1. Sr2CuAu4Si3 (P-4m2): r2SCAN D(EF) 0.32 per eV per atom
2. SrCaNi2P2 (P-3m1): r2SCAN D(EF) 0.66 per eV per atom
3. BaSr2Al2Sb4 (C2/m, #12): r2SCAN+rVV10 D(EF) 0.051 per eV per atom
4. Sc3Cu9Ga2 (Immm, #71): r2SCAN D(EF) 0.47 per eV per atom
5. SrAg2InSe4 (I-42m, #121): r2SCAN+rVV10 D(EF) 0.24 per eV per atom
6. Mg2AgAu4Zn (P4/mmm): r2SCAN D(EF) 0.25 per eV per atom
7. ThAgSn (P6_3/mmc, #194): r2SCAN D(EF) 0.54 per eV per atom
8. Heusler ScPd2Al: r2SCAN D(EF) 0.46 per eV per atom
9. MnCo3Ge2 (P-3m1, #164): r2SCAN D(EF) 0.30 per eV per atom
10. Sc4SiSe3 (I4/mmm): r2SCAN D(EF) 0.41 per eV per atom
11. ScRuGe2 (Pbam, #55): r2SCAN D(EF) 0.43 per eV per atom
12. Sc3TiPt12 (P4/mmm, #123): r2SCAN D(EF) 0.59 per eV per atom
13. La3Mg3Co2 (C2/m, #12): r2SCAN D(EF) 0.68 per eV per atom
14. Ti4TaC4 (I4/m, #87): r2SCAN D(EF) 0.43 per eV per atom
15. PuCuIn5 (P4/mmm, #123): r2SCAN D(EF) 0.66 per eV per atom
16. Hf4CoGa (I422, #97): r2SCAN D(EF) 0.73 per eV per atom
17. BaCa2Mg9 (R-3m): r2SCAN D(EF) 0.65 per eV per atom
18. BaSr2SbN (P4/mmm): r2SCAN+rVV10 D(EF) 0.023 per eV per atom
19. Ca8PdCu2 (Cm): r2SCAN D(EF) 0.71 per eV per atom
20. ThCr2Si2-type LaCo2P2: r2SCAN D(EF) 0.49 per eV per atom
21. TaMoIrPt (Pmmm, #47): r2SCAN D(EF) 0.44 per eV per atom
22. Sc3Hf2TaN6 (C2/m): r2SCAN D(EF) 0.27 per eV per atom
23. SrTaTeO6 (P-31c, #163): r2SCAN D(EF) 0.40 per eV per atom
24. Ag6Au5Zn (Immm, #71): r2SCAN D(EF) 0.26 per eV per atom
25. Ba3Fe2AlO9 (P-3m1, #164): r2SCAN+U D(EF) 0.40 per eV per atom
26. Sc3ON2 (Immm, #71): r2SCAN D(EF) 0.20 per eV per atom
27. ScRuIrSi (F-43m): r2SCAN D(EF) 0.018 per eV per atom
28. Cu3(P2O7)2 (P2_1/c, #14): r2SCAN D(EF) 0.12 per eV per atom
29. Ag4Zn8Al (Pmm2, #25): r2SCAN D(EF) 0.23 per eV per atom
30. Ta3Fe2Ru (P4/mmm, #123): r2SCAN D(EF) 0.58 per eV per atom
31. SrPtGe (P2_13, #198): r2SCAN D(EF) 0.18 per eV per atom
32. Sc2RhCuAl4 (Amm2, #38): r2SCAN D(EF) 0.42 per eV per atom